Simulation summary

Task: estimate the r²SCAN+D3(BJ)-ATM result for monoclinic Cd$_{3}$In$_{3}$P$_{3}$SeS$_{2}$ (space group Cm).
Answer: unit-cell volume (24 atoms) 619.5 Å³

Task: estimate the GGA-PBEsol result for Al2Si2SO5 (space group Cm).
Answer: unit-cell volume 235.8 Å³ and number of formula units Z 2

Task: estimate the r²SCAN result for rhombohedral BaNi$_{12}$B$_{6}$ (space group R$\bar{3}$m).
Answer: unit-cell volume (hexagonal axes, Z = 3) 592.8 Å³

Q: What does r²SCAN give for monoclinic Ti$_{5}$VC$_{3}$ (space group C2/m)?
A: The unit-cell volume (Z = 4) is 458.6 Å³.

Task: estimate the rev-vdW-DF2 result for monoclinic Sn$_{4}$Ge$_{4}$SeS$_{7}$ (space group P2$_{1}$).
Answer: unit-cell volume 739.5 Å³, number of atoms in the cell 32 and volume per atom 23.11 Å³

Task: estimate the PET-OMat-S (machine-learned potential) result for tetragonal LiSrBi (space group P4/nmm).
Answer: unit-cell volume 178.8 Å³ and number of atoms in the cell 6

Q: What does r²SCAN+rVV10 give for monoclinic Y$_{2}$Br$_{2}$Cl (space group C2/m)?
A: The unit-cell volume is 552.2 Å³ and the number of atoms in the cell is 20.

Task: estimate the r²SCANh result for trigonal Ag$_{18}$ScIn$_{8}$Al$_{9}$O$_{36}$ (space group P$\bar{3}$m1).
Answer: unit-cell volume 913.7 Å³, number of formula units Z 1 and volume per atom 12.69 Å³

Q: What does r²SCAN give for Y2InAl2 (space group Cmmm)?
A: The unit-cell volume (10 atoms) is 230.8 Å³ and the volume per atom is 23.08 Å³.

Q: What does PBEsol, at 300 K with vibrations, on the crystal relaxed again in that give for δ-MoN (space group P63mc)?
A: The unit-cell volume (16 atoms) is 158.4 Å³ and the volume per atom is 9.900 Å³.

Task: estimate the HSE12 result for tetragonal Co$_{3}$SiAl$_{2}$ (space group P4/mmm) (remark: doubtful).
Answer: unit-cell volume 66.77 Å³, number of formula units Z 1 and volume per atom 11.13 Å³

Task: estimate the PET-MAD-S 1.6 (machine-learned potential) result for monoclinic Mg$_{3}$In$_{3}$Si$_{2}$ (space group Pm).
Answer: unit-cell volume 178.7 Å³ and number of atoms in the cell 8

Task: estimate the HSE result for orthorhombic manganese(II) oxide (space group Pca2$_{1}$).
Answer: unit-cell volume 325.4 Å³ and number of formula units Z 12

Task: estimate the GGA-PBE result for monoclinic Ge$_{3}$C (space group P2/m).
Answer: unit-cell volume 146.3 Å³ and number of atoms in the cell 8

Q: What does PET-OMAD-S (machine-learned potential) give for SrAlGeH (space group P3m1)?
A: The unit-cell volume (Z = 1) is 74.89 Å³.

Q: What does GGA-PBEsol give for orthorhombic nickel(II) telluride (space group Cmcm)?
A: The unit-cell volume is 150.0 Å³ and the number of formula units Z is 4.

Task: estimate the GGA-PBE result for orthorhombic Lu(CN$_{2}$)Cl (space group Fmmm).
Answer: unit-cell volume 802.8 Å³, number of formula units Z 8 and volume per atom 20.07 Å³

Task: estimate the MACE-MPA-0 (machine-learned potential) result for rhombohedral Zn$_{6}$S$_{3}$Se$_{2}$Te (space group R3m).
Answer: unit-cell volume (hexagonal axes) 821.9 Å³ and number of atoms in the cell 36

Task: estimate the LDA result for ε-Au$_{3}$In.
Answer: unit-cell volume (Z = 2) 140.4 Å³

Task: estimate the GGA-PBEsol result for rhombohedral Na$_{2}$Mn$_{3}$VO$_{8}$ (space group R$\bar{3}$m).
Answer: unit-cell volume (hexagonal axes) 448.9 Å³ and number of formula units Z 3

Task: estimate the r²SCAN+U result for monoclinic Rb$_{2}$CoTe$_{3}$O$_{12}$ (space group C2/m).
Answer: unit-cell volume 1164 Å³ and number of formula units Z 4

Q: What does r²SCAN give for In2Al3N5 (space group C2/m)?
A: The unit-cell volume is 202.3 Å³ and the number of formula units Z is 2.

Q: What does GGA-PBEsol give for B1 silver chloride?
A: The unit-cell volume (Z = 4) is 161.9 Å³.

Q: What does r²SCAN give for monoclinic Cu$_{2}$HgSnSe$_{3}$Te (space group Cm)?
A: The unit-cell volume is 416.8 Å³ and the number of atoms in the cell is 16.

Task: estimate the PET-OMat-S+D3(BJ) (machine-learned potential) result for tetragonal BaSrZr$_{2}$O$_{6}$ (space group P4/mmm).
Answer: unit-cell volume 146.1 Å³ and number of formula units Z 1

Q: What does HSE give for rhombohedral Mg$_{2}$CdTeO$_{6}$ (space group R3)?
A: The unit-cell volume (hexagonal axes) is 343.5 Å³ and the number of formula units Z is 3.

Q: What does LDA give for chalcopyrite LiGaTe2 (space group I-42d)?
A: The unit-cell volume is 451.9 Å³ and the number of formula units Z is 4.

Q: What does r²SCAN+D3 give for trirutile cobalt tantalate?
A: The unit-cell volume is 206.6 Å³ and the number of formula units Z is 2.

Task: estimate the PET-MAD-S 1.6 (machine-learned potential) result for monoclinic Pb$_{3}$SnTe$_{4}$ (space group C2/m).
Answer: unit-cell volume (16 atoms) 551.9 Å³

Q: What does PET-MAD-S 1.6 (machine-learned potential) give for trigonal CdZnSe$_{2}$ (space group P3m1)?
A: The unit-cell volume is 102.8 Å³ and the number of formula units Z is 1.

Task: estimate the r²SCAN result for cubic FeBe$_{2}$ (space group Fd$\bar{3}$m).
Answer: unit-cell volume 207.6 Å³, number of formula units Z 8 and volume per atom 8.650 Å³

Task: estimate the r²SCAN+rVV10 result for Li2InAlSe4 (space group Pc).
Answer: unit-cell volume 390.4 Å³ and number of atoms in the cell 16